DFT results

We ran r²SCAN+U on Fe₂OF₂ in #15 and found that its hole effective mass along a is 14 m_e and its hole effective mass along [010] is 22 m_e.